Calculated properties

At the r2SCAN meta-GGA level, tetragonal Ru₂NbAl in P4/mmm shows a volume of the unit cell of 58.16 Å³, a number of atoms in the cell of 4 and a volume per atom of 14.54 Å³.
According to HSEsol, CoSb2O6 in P42/mnm has a cell volume V of 197.5 Å³ and a number of atoms in the cell of 18.
At the r2SCAN+rVV10 level, tetragonal In₂SnTe in P4/nmm shows a cell volume V of 237.0 Å³, a number of atoms in the cell of 8 and a volume per atom of 29.62 Å³.
At the DFT (PBE) level, hexagonal Zr₅Bi₃Sb in P6₃/mcm shows a unit cell volume of 425.5 Å³ and a number of atoms in the cell of 18.
At the PBE+D3(BJ) level, trigonal WReS₃Te in P3m1 shows a conventional cell volume (6 atoms) of 114.9 Å³.
At the DFT (PBEsol) level, monoclinic In₄P₂AsSb in Pm shows a unit cell volume of 226.5 Å³ and a number of atoms in the cell of 8.
At the DFT (PBE) level, trigonal LaYO₃ (lanthanum yttrium oxide) in P3m1 shows a volume of the unit cell (5 atoms) of 76.18 Å³.
At the r2SCAN meta-GGA level, hexagonal La₅NiPb₃ in P6₃/mcm shows a unit cell volume of 580.0 Å³, a number of atoms in the cell of 18 and a volume per atom of 32.22 Å³.
At the HSE06 hybrid DFT level, Ag2Se in Pn-3m shows a unit cell volume of 185.1 Å³, a number of formula units Z of 2 and a volume per atom of 30.85 Å³.
At the DFT-LDA level, PtCu in P4/mmm shows a volume of the unit cell of 25.85 Å³, a number of formula units Z of 1 and a volume per atom of 12.92 Å³.
According to r2SCAN+rVV10, cubic LaPdSb in F-43m has a unit cell volume of 314.2 Å³, a number of formula units Z of 4 and a volume per atom of 26.18 Å³.
At the revTPSS level, trigonal TiNbCrN₃ in P3m1 shows a cell volume of 58.10 Å³, a number of formula units Z of 1 and a volume per atom of 9.683 Å³.
At the MEAM (force field) level, PdCu2 in C2/m shows a volume of the conventional unit cell of 146.7 Å³ and a number of formula units Z of 4.
According to CHGNet 0.3.0 (machine-learned potential), Sr3MoO6 in C2/m has a volume of the conventional unit cell (20 atoms) of 306.6 Å³.
According to r2SCANh, rhombohedral LaCoO₂ in R-3m has a unit cell volume (hexagonal axes) of 217.9 Å³, a number of atoms in the cell of 12 and a volume per atom of 18.16 Å³.
According to BLYP, rhombohedral Cd₂SeTe in R-3m has a volume of the unit cell (hexagonal axes) of 338.2 Å³, a number of formula units Z of 3 and a volume per atom of 28.19 Å³.